With GGA-PBEsol, we obtain for FeCoRh4Ga2 in P4/mmm a current-weighted electron mean free path at 300 K of 47 nm and a current spin polarization (majority spin positive) of 98 %.